Computed values

Compound	Symmetry	Method	Result
NH4Cl3	P-42m	optB86b-vdW	unit cell volume 130.7 Å³; number of atoms in the cell 8
BaBi2O4	Cmme	r²SCAN	unit-cell volume (28 atoms) 528.1 Å³
monoclinic W2CuGdO8	P2/c	r2SCAN+U	unit cell volume 297.1 Å³; number of atoms in the cell 24; volume per atom 12.38 Å³
alpha-tin monosulfide	-	rev-vdW-DF2	unit cell volume 197.0 Å³; number of formula units Z 4; volume per atom 24.62 Å³